{"compound": "RuIr2 (0001)", "space_group": "P-3m1", "system": "slab: large", "method": "the study of adsorption in BEEF-vdW (on RPBE's structures)", "spread of the adsorption energy of SH over BEEF-vdW's ensemble [eV]": 0.17}